SnGe3Te4 (Cmmm, No. 65) by GGA-PBE => cell volume V 453.8 Å³, number of formula units Z 2
La4YSc3O12 (P-1) by GGA-PBEsol => cell volume V 271.5 Å³, number of formula units Z 1, volume per atom 13.58 Å³
Ga2Te5 (digallium pentatelluride) (Cmc21, No. 36) by rev-vdW-DF2 => volume of the unit cell (28 atoms) 897.6 Å³
Hf4CN3 (Pmmm, No. 47) by r²SCAN => volume of the conventional unit cell 93.79 Å³, number of atoms in the cell 8
ZrTi3O8 (Pca21, No. 29) by r²SCAN => unit cell volume 507.8 Å³, number of formula units Z 4
ordered Mg0.25Zn0.5Cd0.25O (Pmmm, No. 47) by SevenNet-0 (machine-learned potential) => unit cell volume 87.78 Å³, number of atoms in the cell 8
TiMo2Ge (Fm-3m, No. 225) by GGA-PBEsol => conventional cell volume 237.8 Å³, number of atoms in the cell 16
CdBeTe2 (P-4m2, No. 115) by r2SCAN+rVV10 => conventional cell volume (4 atoms) 112.2 Å³
C6H10Cl4N4Sn (P-1, No. 2) by r2SCAN+D3(BJ) => cell volume V 336.1 Å³, number of atoms in the cell 25
TaCoSi (Pnma, No. 62) by r²SCAN => volume of the conventional unit cell (Z = 4) 156.6 Å³, volume per atom 13.05 Å³
LaPtSi (I41md, No. 109) by HSE06 => cell volume V (Z = 4) 264.9 Å³
ordered In0.75Al0.25P (R3m, No. 160) by GFN1-xTB (tight binding) => cell volume V (hexagonal axes, 24 atoms) 602.7 Å³, volume per atom 25.11 Å³